First-principles data

Formula & Symmetry & Method & Formation enthalpy [eV/atom] & experiment \\
\hline
Br$_{6}$MgSb & R$\bar{3}$m, rhombohedral & r²SCAN+rVV10 & -0.86 & - \\
ClOV & Pmmn, orthorhombic & PBE+U & -2.08 & formation enthalpy -144 kcal/mol (298 K) \\
AlAs$_{4}$Na$_{3}$Sr$_{3}$ & P6$_{3}$mc, hexagonal & r²SCAN+rVV10 & -1.05 & - \\
Ag$_{2}$BGaO$_{4}$ & P$\bar{1}$, triclinic & r2SCAN & -1.49 & - \\